DFT results

Task: estimate the MACE-MPA-0 (machine-learned potential) result for Zn3PbS2Se2 (space group Cmm2, #35).
Answer: unit cell volume 397.9 Å³, number of atoms in the cell 16 and volume per atom 24.87 Å³

Task: estimate the DFT-PBEsol result for CrScMg2O6 (space group C2/m, #12).
Answer: conventional cell volume 204.1 Å³ and number of formula units Z 2